First-principles data

LaPt₂Cu₃ (Cmmm) by DFT-r2SCAN => energy above hull 0.0 meV/atom, cohesive energy 5.13 eV/atom, states at Fermi level 0.32 per eV per atom, unenhanced Sommerfeld coefficient 4.56 mJ/(mol K²), density 12.06 g/cm³, formation energy with spin-orbit coupling -0.618 eV/atom
Sr₄NiGa₃ (Pmm2) by DFT-r2SCAN => energy above hull 56 meV/atom, cohesive energy 2.90 eV/atom, states at Fermi level 0.76 per eV per atom, unenhanced Sommerfeld coefficient 14.32 mJ/(mol K²), density 4.29 g/cm³
Mg₂Ga₂Sn (P4/mbm) by DFT-r2SCAN => energy above hull 116 meV/atom, cohesive energy 2.53 eV/atom, states at Fermi level 0.35 per eV per atom, unenhanced Sommerfeld coefficient 4.10 mJ/(mol K²), density 5.00 g/cm³, formation energy with spin-orbit coupling -0.054 eV/atom
Zr₆Al₇ (R3̄m) by DFT-r2SCAN => energy above hull 0.0 meV/atom, cohesive energy 5.12 eV/atom, states at Fermi level 0.50 per eV per atom, unenhanced Sommerfeld coefficient 15.3 mJ/(mol K²), density 5.01 g/cm³
Mn (manganese metal) (R3c) by DFT-r2SCAN => energy above hull 64 meV/atom, cohesive energy 3.16 eV/atom, states at Fermi level 0.55 per eV per atom, unenhanced Sommerfeld coefficient 1.30 mJ/(mol K²), density 6.38 g/cm³; vs measured: Mn (I-43m): cohesive energy = 68 kcal/mol (298 K); Mn (cubic): Sommerfeld coefficient = 14 mJ/(mol K²), density = 7.3 g/cm³
V₃Mn₂Ni (P4/mmm) by DFT-r2SCAN => energy above hull 88 meV/atom, cohesive energy 4.32 eV/atom, states at Fermi level 0.88 per eV per atom, unenhanced Sommerfeld coefficient 12.42 mJ/(mol K²), density 6.95 g/cm³
Sr₄Pd₃Si (Pmm2) by DFT-r2SCAN => energy above hull 56 meV/atom, cohesive energy 3.60 eV/atom, states at Fermi level 0.45 per eV per atom, unenhanced Sommerfeld coefficient 8.40 mJ/(mol K²), density 5.12 g/cm³
BaCuMnSe₃ (P2₁/m) by DFT-r2SCAN => energy above hull 57 meV/atom, cohesive energy 3.93 eV/atom, states at Fermi level 0.37 per eV per atom, unenhanced Sommerfeld coefficient 5.28 mJ/(mol K²), density 5.64 g/cm³
PdRhO₂ delafossite by DFT-r2SCAN => energy above hull 0.0 meV/atom, cohesive energy 4.54 eV/atom, states at Fermi level 0.15 per eV per atom, unenhanced Sommerfeld coefficient 1.36 mJ/(mol K²), density 8.33 g/cm³
Ta₄Mn₅Al (P4/mmm) by DFT-r2SCAN => energy above hull 54 meV/atom, cohesive energy 5.28 eV/atom, states at Fermi level 0.28 per eV per atom, unenhanced Sommerfeld coefficient 6.6 mJ/(mol K²), density 11.75 g/cm³, formation energy with spin-orbit coupling -0.136 eV/atom
Nb₆Mo₃Rh (P2₁/m) by DFT-r2SCAN => energy above hull 21 meV/atom, cohesive energy 6.28 eV/atom, states at Fermi level 0.63 per eV per atom, unenhanced Sommerfeld coefficient 14.9 mJ/(mol K²), density 9.39 g/cm³
InSbTe₂ (P4/mmm) by r2SCAN+rVV10 => energy above hull 86 meV/atom, cohesive energy 2.82 eV/atom, states at Fermi level 0.33 per eV per atom, unenhanced Sommerfeld coefficient 3.16 mJ/(mol K²), density 6.72 g/cm³, formation energy with spin-orbit coupling -0.199 eV/atom